Computed values

Compound  Symmetry  Theory  Remark  Result
FeMnYGe₂  I-4m2  HSE06 hybrid DFT  -  volume of the unit cell (10 atoms) 180.5 Å³
Al₄ThTb  P6/mmm  r2SCAN meta-GGA  -  unit cell volume 399.4 Å³; number of formula units Z 3
Ag2HgGeTeSe3  Cm  r2SCAN+rVV10  -  unit cell volume (Z = 2) 433.9 Å³
AlSb  F-43m  DFT (PBE)  -  cell volume 242.4 Å³; number of atoms in the cell 8; volume per atom 30.30 Å³
Tl₃KCl₄  Pm-3m  r2SCAN+rVV10  -  conventional cell volume 254.3 Å³; number of atoms in the cell 8; volume per atom 31.79 Å³
NiTa₃O₈  Cm  MACE-MPA-0 (machine-learned potential)  -  unit cell volume 325.3 Å³; number of atoms in the cell 24
WHfS₂Te₂  P-6m2  DFT-LDA  -  unit cell volume (6 atoms) 132.0 Å³
CuAu-ordered Ga₂PAs  P-4m2  GFN1-xTB (tight binding)  -  cell volume (4 atoms) 92.71 Å³; volume per atom 23.18 Å³
AlScN₂O₈  C2  DFT (PBE)  -  unit-cell volume 265.6 Å³; number of formula units Z 2
Mn3Al4  I4/mmm  revTPSS  -  conventional cell volume (14 atoms) 174.6 Å³
GaCuCl₄  P2/m  PBE+D3(BJ)  -  volume of the conventional unit cell (6 atoms) 126.5 Å³
NbW₃S₄Te₄  Pm  PBE+D3(BJ)  -  cell volume (Z = 1) 259.5 Å³
TaScBa₂O₆  P4/mmm  PET-OMat-S (machine-learned potential)  -  conventional cell volume 144.1 Å³; number of formula units Z 1
Hg₂Cd₂STe₃  P3m1  DFT (PBEsol)  -  unit-cell volume 255.6 Å³; number of formula units Z 1
AgMgCl₃  P-31m  SevenNet-0 (machine-learned potential)  doubtful: it relaxed to a cell whose proportions differ from the given one's by over 8%  unit cell volume 261.7 Å³; number of formula units Z 2
TiCoNaO₄  Pnma  PBE+U  -  volume of the conventional unit cell (Z = 4) 294.8 Å³; volume per atom 10.53 Å³
Sn₇S₅SeTe  R3m  DFT (PBEsol)  -  cell volume V (hexagonal axes) 1049 Å³; number of atoms in the cell 42
BAs  P63/mmc  r2SCAN+rVV10  -  cell volume 49.56 Å³; number of formula units Z 2; volume per atom 12.39 Å³
MoNi12Ge3  P4/mmm  r2SCAN meta-GGA  -  conventional cell volume 178.9 Å³; number of atoms in the cell 16
GaNi₂Mg  P4/mmm  DFT (PBEsol)  -  volume of the unit cell 51.08 Å³; number of formula units Z 1
MoNbS₄  R3m  PBE+D3(BJ)  -  unit-cell volume (hexagonal axes, Z = 3) 317.9 Å³
GeH4  P212121  rev-vdW-DF2  -  cell volume 269.4 Å³; number of atoms in the cell 20; volume per atom 13.47 Å³
Ho5Tl4  P63/mcm  r2SCAN+rVV10  -  volume of the conventional unit cell 482.0 Å³; number of atoms in the cell 18; volume per atom 26.78 Å³
GaTa  P2₁/m  DFT-LDA  -  cell volume 62.87 Å³; number of formula units Z 2
VRe2  P-3m1  r2SCAN meta-GGA  -  cell volume V (3 atoms) 42.57 Å³; volume per atom 14.19 Å³
Ba₃Sb₂O₈  R-3m  HSE06 hybrid DFT  -  volume of the unit cell (hexagonal axes, 39 atoms) 687.6 Å³
ZnNa2SiSe4  Fmm2  DFT (PBEsol)  -  unit cell volume 827.6 Å³; number of atoms in the cell 32
In5N2As3  Imm2  DFT (PBEsol)  -  volume of the unit cell 444.6 Å³; number of atoms in the cell 20; volume per atom 22.23 Å³
VTiNb₂Se₈  C2/m  MACE-MPA-0 (machine-learned potential)  -  unit cell volume (Z = 2) 514.2 Å³; volume per atom 21.43 Å³
AlCu₆Ti  Pmm2  DFT (PBEsol)  -  unit cell volume (Z = 1) 97.69 Å³
ZnTe  F-43m  DFT (PBEsol)  -  unit cell volume 223.8 Å³; number of atoms in the cell 8; volume per atom 27.97 Å³
Zn₃CoFe₂Sr₃As₆  Pmmn  r2SCAN meta-GGA  -  volume of the conventional unit cell 620.4 Å³; number of formula units Z 2